First-principles data

Compound & Symmetry & Case & Method & Remark & Result \\
\hline
Ca$_2$LaTaO$_6$ & P2$_1$/c & - & GGA-PBEsol & - & bulk modulus K 133 GPa \\
Gd$_2$RuAl$_3$ & P6$_3$/mmc & - & r²SCAN & - & C$_{abs}$/V of a small sphere in water (400–700 nm) 14 μm²/μm³; C$_{abs}$/V of a small sphere in water (700–1350 nm) 4.3 μm²/μm³ \\
CuMgInTe$_3$ & Cm & - & Meep, on r²SCAN+rVV10 with the gap of HSE06 & - & wire-grid polarizer extinction ratio at 365 nm 12.0 dB; wire-grid transmission for the passed polarisation at 365 nm 77 % \\
Zr3CoGe2 & Pnma & - & r²SCAN & - & Zr 4d orbital occupancy per atom 3.1; normalized first moment of the occupied Zr 4d projected density of states about E$_F$ -2.02 eV; Co 3d orbital occupancy per atom 7.9; normalized first moment of the occupied Co 3d projected density of states about E$_F$ -2.04 eV; Ge 4s orbital occupancy per atom 1.3; normalized first moment of the occupied Ge 4s projected density of states about E$_F$ -9.11 eV \\
Cmcm ZrSi2(010) on P63/mmc YCuO2(10-10) & - & - & r²SCAN+rVV10 with HSE06 band edges & this method failed a lab check: a barrier's change between two metals on one substrate & Schottky barrier Φ$_n$ 1.51 eV; Schottky barrier Φ$_p$ 2.42 eV \\
crystalline MoVN$_2$/amorphous HfO$_2$, with 4.5 O/nm² at the interface & - & - & r²SCAN with HSE06 band edges & a learned potential made the glass; doubtful & Schottky barrier Φ$_p$ 2.865 eV \\
TlNdTe2 & R-3m & - & r²SCAN+rVV10 & - & formation energy per atom -1.25 eV/atom \\
Ag5SbS4 & Cmc21 & (100) surface & r²SCAN+rVV10 & - & VBM depth below vacuum 5.25 eV \\
Pd$_5$Zn$_3$ & Pbam & - & r²SCAN & - & Pd-4d N(E$_F$) per eV per Pd atom 0.20; Zn-3d N(E$_F$) per eV per Zn atom 0.008 \\
Hg4Se3Te & P3m1 & - & GGA-PBEsol & - & formation energy per atom -0.18 eV/atom \\
YAgSn$_2$S$_4$ & P2/m & - & r²SCAN & - & volume 23.1 Å³/atom \\
M'-GdTaO$_4$(001)/tetragonal AlGaAs$_2$(112) [zincblende (110)] heterojunction & - & - & r²SCAN+rVV10 with HSE06 band edges & 4f levels left out & valence band step from AlGaAs$_2$ to GdTaO$_4$ -3.69 eV; conduction band step from AlGaAs$_2$ to GdTaO$_4$ 0.16 eV \\